Simulation summary

compound & symmetry & theory & remark & result \\
\hline
orthorhombic Cs$_{4}$CdHgTe$_{4}$ & I222, no. 23 & HSE06 & - & unit cell volume 936.6 Å³; number of atoms in the cell 20 \\
CaCo2O4 & Fd-3m & LDA & - & unit cell volume (56 atoms) 569.7 Å³ \\
orthorhombic VCr$_{3}$Al$_{5}$ & Imm2, no. 44 & PET-OMat-S (machine-learned potential) & - & unit cell volume (Z = 2) 254.4 Å³ \\
rhombohedral Mn$_{3}$Pt$_{2}$Fe$_{3}$ & R$\bar{3}$m, no. 166 & PET-OMat-S (machine-learned potential) & not the ground state & unit cell volume (hexagonal axes, 24 atoms) 320.5 Å³ \\
rhombohedral Ca$_{4}$S$_{3}$ & R$\bar{3}$m, no. 166 & PET-OMat-S (machine-learned potential) & - & unit cell volume (hexagonal axes) 551.1 Å³; number of formula units Z 3; volume per atom 26.24 Å³ \\
orthorhombic Na$_{2}$La$_{2}$Sb$_{2}$O & Imm2, no. 44 & MACE-MPA-0 (machine-learned potential) & - & unit cell volume 384.9 Å³; number of atoms in the cell 14; volume per atom 27.49 Å³ \\
rhombohedral Sn$_{5}$Ge$_{2}$Pb$_{3}$ & R3m, no. 160 & r²SCAN & - & unit cell volume (hexagonal axes, Z = 3) 1044 Å³; volume per atom 34.81 Å³ \\
orthorhombic Cu$_{2}$HgSiSe$_{2}$S$_{2}$ & Fmm2, no. 42 & r²SCAN & - & unit cell volume 666.9 Å³; number of atoms in the cell 32 \\
orthorhombic LaZn$_{2}$Ga & Amm2, no. 38 & r²SCAN & - & unit cell volume 325.8 Å³; number of atoms in the cell 16 \\
Hf2ZrTi3N6 & C2/m & r²SCAN & - & unit cell volume (Z = 2) 256.1 Å³; volume per atom 10.67 Å³ \\
hexagonal GaN & P$\bar{6}$m2, no. 187 & r2SCAN+rVV10 & - & unit cell volume (4 atoms) 52.65 Å³ \\
orthorhombic Hf$_{4}$Rh$_{5}$Ir & Cmmm, no. 65 & r²SCAN & - & unit cell volume 332.0 Å³; number of formula units Z 2 \\
tetragonal FeGa & P4/mmm, no. 123 & r2SCAN+rVV10 & - & unit cell volume 25.46 Å³; number of formula units Z 1; volume per atom 12.73 Å³ \\
In6P2AsSb3 & P3m1 & PBEsol & - & unit cell volume (Z = 1) 363.8 Å³; volume per atom 30.32 Å³ \\
cubic Li$_{2}$PtH$_{6}$ & Fm$\bar{3}$m, no. 225 & r²SCAN & - & unit cell volume (36 atoms) 295.4 Å³ \\
orthorhombic Sc$_{4}$Bi$_{2}$AsTe & Cmmm, no. 65 & r²SCAN & - & unit cell volume (16 atoms) 401.2 Å³ \\